Calculated properties

Within r2SCAN, MnNi5Zn6 (space group Immm, no. 71) is found to have an energy above the convex hull of 20 meV per atom, a cohesive energy per atom of 3.17 eV atom⁻¹, a density of states at the Fermi level of 0.33 per eV per atom, a bare electronic specific heat coefficient γ of 9.4 mJ/(mol K²) and a crystallographic density D_x of 8.57 g cm⁻³.
CuAlCl4 (space group Pna21, no. 33) was studied in r²SCAN+rVV10, where its vib. entropy (50 K) equals 35.4 J/(mol K), its vib. entropy (100 K) equals 84.6 J/(mol K), its vib. entropy (200 K) equals 158.4 J/(mol K), its vib. entropy (298 K) equals 209.4 J/(mol K), its vib. entropy (600 K) equals 308.4 J/(mol K) and its vib. entropy (1000 K) equals 383.4 J/(mol K).
Within PBEsol+DMFT, the (010) surface of Co2Pt2NiAl (space group C2/m) (5.5 Å film) is found to have an electronic specific heat coefficient of 79.38 mJ/(mol K²).
CoTaTe2 (space group P21/c) was studied in r²SCAN+rVV10, where its energy above the convex hull equals 83 meV per atom, its cohesive energy per atom equals 4.89 eV atom⁻¹, its density of states at the Fermi level equals 0.21 per eV per atom, its bare electronic specific heat coefficient γ equals 1.96 mJ/(mol K²), its crystallographic density D_x equals 9.00 g cm⁻³ and its E_form (SOC) equals -0.300 eV atom⁻¹.